Computed values

PdPt₅Zn₆ in P2/m, No. 10 / DFT (r2SCAN) / CIELAB lightness L* 80 / CIELAB a* (+ red, − green) 0.00 / CIELAB b* (+ yellow, − blue) 6 / colour coordinate C* (CIELAB) 6
ZrWSi in Pnma, No. 62 / DFT (r2SCAN) / CIELAB lightness L* 77 / CIELAB a* (+ red, − green) -2 / CIELAB b* (+ yellow, − blue) 3 / colour coordinate C* (CIELAB) 4
Fe13Si3 in Pm-3m / DFT (r2SCAN) / CIELAB lightness L* 80 / CIELAB a* (+ red, − green) 0.00
La2PtGa5 in Cmcm / DFT (r2SCAN) / CIELAB lightness L* 81 / CIELAB a* (+ red, − green) 1 / CIELAB b* (+ yellow, − blue) 2 / colour coordinate C* (CIELAB) 3